DFT results

Task: estimate the r2SCAN and r2SCAN+rVV10 result for NbO2I (space group Pnma).
Answer: high-frequency relative permittivity 6.34, vibrational part of the static dielectric constant 7.92, real part of the refractive index 2.52, birefringence δ 0.226, normal-incidence reflectance below the band gap 0.186 and electronic dipole polarizability 11.8 Å³ per formula unit

Task: estimate the r2SCAN and r2SCAN+rVV10 result for Ba2Zr3S8 (space group C2/m).
Answer: high-frequency relative permittivity 5.92, vibrational part of the static dielectric constant 14.4, real part of the refractive index 2.43, birefringence δ 0.316, normal-incidence reflectance below the band gap 0.174 and electronic dipole polarizability 52.8 Å³ per formula unit

Task: estimate the DFT-HSE06 result for Bi3O5 (space group P-1).
Answer: high-frequency relative permittivity 5.47, real part of the refractive index 2.34, birefringence δ 0.205, normal-incidence reflectance below the band gap 0.161 and electronic dipole polarizability 19.1 Å³ per formula unit

Q: What does r2SCAN and r2SCAN+rVV10 give for Cd(C2H6OS)2(SCN)2 (space group P-1)?
A: The high-frequency relative permittivity is 2.85, the vibrational part of the static dielectric constant is 1.60, the real part of the refractive index is 1.69, the birefringence δ is 0.210, the normal-incidence reflectance below the band gap is 0.066 and the electronic dipole polarizability is 29.4 Å³ per formula unit.

Task: estimate the r2SCAN and r2SCAN+rVV10 result for BPS4 (space group I222).
Answer: high-frequency relative permittivity 4.40, vibrational part of the static dielectric constant 1.17, real part of the refractive index 2.10, birefringence δ 0.514, normal-incidence reflectance below the band gap 0.126 and electronic dipole polarizability 16.5 Å³ per formula unit

Q: What does r2SCAN+U and HSE06 give for CrMnCa2N4 (space group Pmmn) (remark: has imaginary modes)?
A: The high-frequency relative permittivity is 7.28, the real part of the refractive index is 2.70, the birefringence δ is 0.360, the normal-incidence reflectance below the band gap is 0.211, the electronic dipole polarizability is 17.4 Å³ per formula unit and the max. polar LO freq. is 908 cm-1.

Q: What does DFT-HSE06 give for CrAlSbO6 (space group P4_2nm)?
A: The high-frequency relative permittivity is 5.00, the real part of the refractive index is 2.24, the birefringence δ is 0.064, the normal-incidence reflectance below the band gap is 0.146 and the electronic dipole polarizability is 12.2 Å³ per formula unit.

Q: What does DFT-r2SCAN give for PdAg2Cl4 (space group Cmce)?
A: The high-frequency relative permittivity is 4.76, the vibrational part of the static dielectric constant is 5.82, the real part of the refractive index is 2.18, the birefringence δ is 0.048, the normal-incidence reflectance below the band gap is 0.138 and the electronic dipole polarizability is 22.0 Å³ per formula unit.

Q: What does DFT-r2SCAN give for monoclinic WY2O6?
A: The high-frequency relative permittivity is 4.48, the vibrational part of the static dielectric constant is 15.4, the real part of the refractive index is 2.12, the birefringence δ is 0.098, the normal-incidence reflectance below the band gap is 0.128 and the electronic dipole polarizability is 14.4 Å³ per formula unit.

Task: estimate the DFT-HSE06 result for CdMg2SeS2 (space group Cmc2_1).
Answer: high-frequency relative permittivity 4.37, real part of the refractive index 2.09, birefringence δ 0.026, normal-incidence reflectance below the band gap 0.125 and electronic dipole polarizability 18.5 Å³ per formula unit

Q: What does DFT-HSE06 give for V2Cu3O8 (space group P2_1/c)?
A: The high-frequency relative permittivity is 4.58, the real part of the refractive index is 2.14, the birefringence δ is 0.210, the normal-incidence reflectance below the band gap is 0.132 and the electronic dipole polarizability is 19.4 Å³ per formula unit.

Task: estimate the DFT-r2SCAN result for ZrRb2As2 (space group Ibam).
Answer: high-frequency relative permittivity 5.93, lowest optical phonon frequency ω_opt(Γ) 43 cm-1 and maximum zone-center phonon frequency with LO-TO splitting 291 cm-1

Task: estimate the DFT-r2SCAN result for BiMg2VO6 (space group Cmcm) (remark: has imaginary modes).
Answer: high-frequency relative permittivity 3.73, vibrational part of the static dielectric constant 9.18, real part of the refractive index 1.93, birefringence δ 0.154, normal-incidence reflectance below the band gap 0.101 and electronic dipole polarizability 15.1 Å³ per formula unit

Q: What does DFT-r2SCAN give for tetragonal PtS?
A: The high-frequency relative permittivity is 12.8, the vibrational part of the static dielectric constant is 0.86, the real part of the refractive index is 3.58, the birefringence δ is 0.726, the normal-incidence reflectance below the band gap is 0.318 and the electronic dipole polarizability is 7.11 Å³ per formula unit.

Q: What does DFT-HSE06 give for B6As (space group R-3m)?
A: The high-frequency relative permittivity is 7.13, the real part of the refractive index is 2.67, the birefringence δ is 0.030, the normal-incidence reflectance below the band gap is 0.207 and the electronic dipole polarizability is 10.3 Å³ per formula unit.

Task: estimate the DFT-HSE06 result for VBa2Se4 (space group P2_1/m).
Answer: high-frequency relative permittivity 6.05, real part of the refractive index 2.46, birefringence δ 0.282, normal-incidence reflectance below the band gap 0.178 and electronic dipole polarizability 31.5 Å³ per formula unit

Q: What does DFT-HSE06 give for Ga2S3 (space group Cm)?
A: The high-frequency relative permittivity is 4.74, the real part of the refractive index is 2.18, the birefringence δ is 0.123, the normal-incidence reflectance below the band gap is 0.137 and the electronic dipole polarizability is 15.5 Å³ per formula unit.
In experiments on Ga2S3 (β, monoclinic, Cc), the size of the birefringence is 0.0239 (single crystal). In experiments on Ga2S3 (γ, F-43m), the electronic permittivity is 5.8 (298 K, infrared reflectivity).

Q: What does PBEsol+U give for RhNiCuF6 (space group P4_2nm)?
A: The high-frequency relative permittivity is 3.79, the vibrational part of the static dielectric constant is 3.12, the real part of the refractive index is 1.95, the birefringence δ is 0.006, the normal-incidence reflectance below the band gap is 0.103 and the electronic dipole polarizability is 12.4 Å³ per formula unit.

Task: estimate the DFT-HSE06 result for AlAgP2S6 (space group Fdd2).
Answer: high-frequency relative permittivity 4.88, real part of the refractive index 2.21, birefringence δ 0.299, normal-incidence reflectance below the band gap 0.142 and electronic dipole polarizability 30.1 Å³ per formula unit

Task: estimate the DFT-HSE06 result for Pa3LiO8 (space group Pm-3m).
Answer: high-frequency relative permittivity 4.85, lowest optical phonon frequency ω_opt(Γ) 87 cm-1 and maximum zone-center phonon frequency with LO-TO splitting 698 cm-1

Q: What does r2SCAN and r2SCAN+rVV10 give for SnGe7Te8 (space group R3m)?
A: The high-frequency relative permittivity is 36.4, the vibrational part of the static dielectric constant is 46.2, the real part of the refractive index is 6.04, the birefringence δ is 0.631, the normal-incidence reflectance below the band gap is 0.512 and the electronic dipole polarizability is 98.3 Å³ per formula unit.

Task: estimate the DFT-HSE06 result for SnCrLaCaO6 (space group Pc).
Answer: high-frequency relative permittivity 4.26, real part of the refractive index 2.06, birefringence δ 0.013, normal-incidence reflectance below the band gap 0.121 and electronic dipole polarizability 15.2 Å³ per formula unit

Task: estimate the r2SCAN+U and HSE06 result for Ba2Co(OH)6 (space group P21/c).
Answer: high-frequency relative permittivity 3.00, vibrational part of the static dielectric constant 9.66, real part of the refractive index 1.73, birefringence δ 0.012, normal-incidence reflectance below the band gap 0.072 and electronic dipole polarizability 15.3 Å³ per formula unit

Task: estimate the r2SCAN and r2SCAN+rVV10 result for TaS4 (space group C2/c).
Answer: high-frequency relative permittivity 7.27, vibrational part of the static dielectric constant 0.45, real part of the refractive index 2.70, birefringence δ 0.968, normal-incidence reflectance below the band gap 0.211 and electronic dipole polarizability 18.0 Å³ per formula unit

Task: estimate the DFT-HSE06 result for Ag2SiSe3 (space group Cmc2_1).
Answer: high-frequency relative permittivity 6.92, real part of the refractive index 2.63, birefringence δ 0.131, normal-incidence reflectance below the band gap 0.202 and electronic dipole polarizability 23.0 Å³ per formula unit

Task: estimate the r2SCAN+U and HSE06 result for V3TiO8 (space group P1).
Answer: high-frequency relative permittivity 5.33, vibrational part of the static dielectric constant 13.2, real part of the refractive index 2.31, birefringence δ 0.233, normal-incidence reflectance below the band gap 0.156 and electronic dipole polarizability 19.6 Å³ per formula unit

Q: What does r2SCAN and r2SCAN+rVV10 give for InAgGeTe4 (space group I-4)?
A: The high-frequency relative permittivity is 11.2, the vibrational part of the static dielectric constant is 2.49, the real part of the refractive index is 3.34, the birefringence δ is 0.013, the normal-incidence reflectance below the band gap is 0.291 and the electronic dipole polarizability is 41.4 Å³ per formula unit.

Task: estimate the DFT-HSE06 result for CrSbO4 (space group Cmmm).
Answer: high-frequency relative permittivity 4.40, real part of the refractive index 2.10, birefringence δ 0.170, normal-incidence reflectance below the band gap 0.126 and electronic dipole polarizability 8.22 Å³ per formula unit

Task: estimate the r2SCAN and r2SCAN+rVV10 result for Ag2BaGeSeS3 (space group Cm) (remark: has imaginary modes).
Answer: high-frequency relative permittivity 6.35, real part of the refractive index 2.52, birefringence δ 0.252, normal-incidence reflectance below the band gap 0.187, electronic dipole polarizability 29.3 Å³ per formula unit and max. polar LO freq. 410 cm-1

Q: What does r2SCAN and HSE06 give for Fe2Ba2OSe2F2 (space group I4/mmm)?
A: The high-frequency relative permittivity is 4.70, the vibrational part of the static dielectric constant is 10.5, the real part of the refractive index is 2.17, the birefringence δ is 0.230, the normal-incidence reflectance below the band gap is 0.136 and the electronic dipole polarizability is 22.7 Å³ per formula unit.

Task: estimate the r2SCAN and HSE06 result for Cs2LiFeC6N6 (space group Fm-3m) (remark: has imaginary modes).
Answer: high-frequency relative permittivity 2.57, real part of the refractive index 1.60, birefringence δ 0.000, normal-incidence reflectance below the band gap 0.054, electronic dipole polarizability 24.0 Å³ per formula unit and max. polar LO freq. 2173 cm-1

Q: What does DFT-HSE06 give for HfMgN2 (space group I4_1/amd)?
A: The high-frequency relative permittivity is 6.93, the real part of the refractive index is 2.63, the birefringence δ is 0.068, the normal-incidence reflectance below the band gap is 0.202 and the electronic dipole polarizability is 7.07 Å³ per formula unit.